{"compound": "Hf2O6PbSr", "space_group": "Imm2", "method": "HSE06", "theoretical band gap [eV]": 4.66}